{"formula": "CdSiAsP", "sg": "Cc", "xc": "DFT (r2SCAN)", "distance to the convex hull [meV atom⁻¹]": 3, "cohesive energy per atom [eV atom⁻¹]": 3.24, "density [g/cm3]": 4.54}
{"formula": "CeFeF6", "sg": "Fm-3m", "xc": "r²SCAN+U", "distance to the convex hull [meV atom⁻¹]": 80, "density [g/cm3]": 3.37}
{"formula": "KCdBr2F", "sg": "P2_1/m", "xc": "r²SCAN+rVV10", "distance to the convex hull [meV atom⁻¹]": 34, "cohesive energy per atom [eV atom⁻¹]": 3.07, "density [g/cm3]": 4.03}
{"formula": "Y2Cr4Ga3N3", "sg": "C2/c", "xc": "DFT (r2SCAN)", "distance to the convex hull [meV atom⁻¹]": 46, "cohesive energy per atom [eV atom⁻¹]": 4.57, "density [g/cm3]": 6.45}
{"formula": "Cs2CdSnO4", "sg": "I-4", "xc": "DFT (r2SCAN)", "distance to the convex hull [meV atom⁻¹]": 49, "cohesive energy per atom [eV atom⁻¹]": 3.71, "density [g/cm3]": 5.50, "SOC-corrected formation energy [eV atom⁻¹]": -1.577}
{"formula": "FrK2F3", "sg": "P-3m1", "xc": "DFT (r2SCAN)", "distance to the convex hull [meV atom⁻¹]": 30, "density [g/cm3]": 4.50, "SOC-corrected formation energy [eV atom⁻¹]": -2.844}
{"formula": "C2H2KN5O2", "sg": "P2_1/c", "xc": "r²SCAN+rVV10", "distance to the convex hull [meV atom⁻¹]": 560, "cohesive energy per atom [eV atom⁻¹]": 4.38, "density [g/cm3]": 1.94}
{"formula": "CsNa2TcO4", "sg": "I-42m", "xc": "DFT (r2SCAN)", "distance to the convex hull [meV atom⁻¹]": 50, "cohesive energy per atom [eV atom⁻¹]": 4.28, "density [g/cm3]": 4.01}
{"formula": "Ca2GeTe4", "sg": "Pnma", "xc": "r²SCAN+rVV10", "distance to the convex hull [meV atom⁻¹]": 66, "cohesive energy per atom [eV atom⁻¹]": 3.70, "density [g/cm3]": 4.41, "SOC-corrected formation energy [eV atom⁻¹]": -1.050}
{"formula": "RbScGa2Cl6", "sg": "R3", "xc": "r²SCAN+rVV10", "distance to the convex hull [meV atom⁻¹]": 143, "cohesive energy per atom [eV atom⁻¹]": 3.65, "density [g/cm3]": 2.72}
{"formula": "CsNpV2O8", "sg": "C2/m", "xc": "DFT (r2SCAN)", "distance to the convex hull [meV atom⁻¹]": 10, "cohesive energy per atom [eV atom⁻¹]": 5.86, "density [g/cm3]": 4.13, "SOC-corrected formation energy [eV atom⁻¹]": -2.776}
{"formula": "KLiHgS2", "sg": "I-4m2", "xc": "DFT (r2SCAN)", "distance to the convex hull [meV atom⁻¹]": 23, "cohesive energy per atom [eV atom⁻¹]": 2.76, "density [g/cm3]": 4.42, "SOC-corrected formation energy [eV atom⁻¹]": -1.007}